DFT results

Task: estimate the DFT (r2SCAN) result for tetragonal CaLa4Zn5 in P4/mmm, #123.
Answer: CIE L* 83, CIELAB a* -3, CIELAB b* 0.00 and C*ab 3

Task: estimate the DFT (r2SCAN) result for triclinic ZnGa5Al2 in P-1, #2.
Answer: CIE L* 97, CIELAB a* 0.00, CIELAB b* 0.00 and C*ab 0.00

Task: estimate the DFT (r2SCAN) result for trigonal Sc7Mg2 in P-31m, #162.
Answer: CIE L* 79, CIELAB a* 0.00, CIELAB b* 2 and C*ab 2

Task: estimate the DFT (r2SCAN) result for monoclinic Y4Ru2In5 in P2/m, #10.
Answer: CIE L* 79, CIELAB a* 2, CIELAB b* 9 and C*ab 9